DFT results

Within r²SCAN, KLiCu2Se2 (space group C2/m) is found to have a unit cell volume of 237.8 Å³ and a number of atoms in the cell of 12. Within TM, HfRh4Zn2Si (space group P4/mmm) is found to have a unit cell volume (Z = 1) of 110.5 Å³ and a volume per atom of 13.81 Å³. Al2S2Te (space group I41md) was studied in B1WC, where its unit cell volume (Z = 4) equals 494.0 Å³ and its volume per atom equals 24.70 Å³. Within MACE-MPA-0 (machine-learned potential), SnGeTe2 (space group R-3m) is found to have a unit cell volume (hexagonal axes) of 357.1 Å³ and a number of atoms in the cell of 12. Within SCAN, ferruccite (NaBF4) is found to have a unit cell volume (Z = 4) of 271.9 Å³ and a volume per atom of 11.33 Å³. FeCoPt6 (space group P4mm) was studied in GGA-PBEsol, where its unit cell volume (8 atoms) equals 113.6 Å³ and its volume per atom equals 14.20 Å³. niccolite (NiAs) was studied in GGA-PBEsol, where its unit cell volume (Z = 2) equals 56.75 Å³ and its volume per atom equals 14.19 Å³. Na3BaLaO4 (space group Cm) was studied in r²SCAN, where its unit cell volume (Z = 2) equals 313.7 Å³ and its volume per atom equals 17.43 Å³. Within r2SCAN+rVV10, Na3TlAg2O6 (space group C2/m) is found to have a unit cell volume of 307.7 Å³ and a number of formula units Z of 2. In3AlP4 (space group P3m1) was studied in GGA-PBEsol, where its unit cell volume equals 192.6 Å³ and its number of formula units Z equals 1. Mo2Cr3Fe (space group R-3m) was studied in PET-OMat-S (machine-learned potential), where its unit cell volume (hexagonal axes, 18 atoms) equals 231.1 Å³. Within DFT-LDA, Nb2SbO7F (space group Amm2) is found to have a unit cell volume of 264.9 Å³ and a number of atoms in the cell of 22. Pd2AgZn (space group P4/mmm) was studied in vdW-DF3-opt2, where its unit cell volume (Z = 1) equals 59.95 Å³. B2 KI was studied in r2SCAN+rVV10, where its unit cell volume equals 76.12 Å³, its number of atoms in the cell equals 2 and its volume per atom equals 38.06 Å³. Within r2SCAN+D3(BJ), LiBiSCl2 (space group Cmcm) is found to have a unit cell volume (Z = 4) of 431.3 Å³. Within r2SCAN+D3(BJ)-ATM, C4Br4S3 (space group P-1) is found to have a unit cell volume (Z = 2) of 508.5 Å³ and a volume per atom of 23.11 Å³.